{"compound": "CrSnS₂", "space_group": "R-3m, No. 166", "method": "HSE12s", "remark": "not the ground state", "net moment [μB per formula unit]": 3.01}
{"compound": "ZrNbN2", "space_group": "P4/nmm", "method": "DFT-r2SCAN", "net moment per formula unit [μB]": 0.00}